{"compound": "BaEuF4", "space_group": "P21/m, No. 11", "method": "HSE06", "computed band gap [eV]": 3.41}
{"compound": "Ca(OH)F", "space_group": "Pmn21", "method": "r2SCAN", "Vzz(Ca) [×10²¹ V/m²]": 1.64, "electric field gradient asymmetry η at the calcium nucleus": 0.84, "magnitude of e²qQ/h at the Ca site [MHz]": 1.61, "highest Ca NQR frequency [MHz]": 0.319, "Vzz(O) [×10²¹ V/m²]": 12.2, "electric field gradient asymmetry η at the oxygen nucleus": 0.00}
{"compound": "ordered ZnTe0.25Se0.75", "space_group": "R3m, No. 160", "method": "HSEsol", "ε(0)": 9.3}
{"compound": "LiSbSe2", "space_group": "R-3m, No. 166", "method": "derived from r2SCAN and from AFQMC on cohesion (with the RPA's size correction)", "AFQMC cohesive energy per unit volume [eV/Å³]": 0.134}
{"compound": "AgAsTeO6", "space_group": "P-31c, No. 163", "system": "Si incorporated on the As sublattice", "method": "r2SCAN with HSE06 band edges", "remark": "further charges may be stable", "zero-phonon line for electron capture in charge state 0 [eV]": 1.45, "structural relaxation energy after a defect of charge 0 captures an electron [eV]": 0.28, "⟨ħω⟩ (e⁻ capture, initial q = 0) [meV]": 60, "lower limit on the Huang–Rhys factor for electron capture by a center of charge 0": 4.7, "classical NMP barrier (e⁻ capture, initial charge state 0) [eV]": 1.21, "vertical emission energy for radiative electron capture by the 0 state [eV]": 1.17}
{"compound": "lead zirconate (PbZrO3)", "space_group": "P21/c, No. 14", "method": "r2SCAN shifted to the HSE06 gap", "static refractive index n(0)": 2.27, "electronic dielectric constant": 5.14, "589 nm refractive index": 2.35, "long-wavelength birefringence": 0.091, "birefringence at 589 nm": 0.102, "reciprocal dispersive power": 21, "expt.": "PbZrO3 (Pbam): refractive index 2.2 (at 589 nm, greatest principal value), electronic permittivity 4.8"}
{"compound": "CaPb2O2Br2", "space_group": "C2/m", "method": "r2SCAN+rVV10", "CB effective mass mn* within the layers [m₀]": 0.38, "density-of-states mass of conduction electrons [m₀]": 0.76, "NC (300 K) [cm^-3]": 1.7e+19, "energy offset of the second conduction band from the first [eV]": 0.37, "valence-band hole effective mass [m₀]": 3.0, "in-plane hole effective mass [m₀]": 4.7}
{"compound": "potassium hexaboride (KB6)", "space_group": "Pm-3m, No. 221", "method": "HSE06+D3", "atomic volume [A^3/atom]": 10.4}